Computed values

Crystal & Symmetry & Functional & Electron DOS mass [m_0] & Lightest principal electron mass [m_0] & Electron effective mass in the heaviest direction [m_0] & Vertical energy gap from the conduction band edge to the next band up [eV] & DOS effective mass m$_{d}$* for holes [m_0] & Hole effective mass in the lightest direction [m_0] \\
\hline
TlSe-type thallium indium disulfide & I4/mcm, No. 140 & r2SCAN & 0.43 & 0.26 & 0.58 & 2.13 & 0.79 & 0.48 \\